DFT results

r²SCAN run on amorphous Sm0.9Sr0.1O0.88N0.38 on GaN (remark: a learned potential made the glass) finished: volumetric mass density of the gate dielectric = 6.527 g/cm^3, relative permittivity of the insulating film at optical frequencies = 4.681
GGA-PBEsol run on Ta₆CrMo₅ (No. 71), +3% equibiaxial strain in (010) finished: V/N = 16.6 Å³ per atom